[LAK] RbLi2SeCl in #107: cell volume (Z = 2) = 239.5 Å³